DFT results

hcp Rh (P63/mmc) (at 12 GPa) was studied in DFT (PBEsol), where its ρλ along the c-axis equals 2.591 10⁻¹⁶ Ω m².
Within DFT (PBEsol), rhombohedral BaIr (R-3m) is found to have a ρλ along the c-axis of 73.99 10⁻¹⁶ Ω m².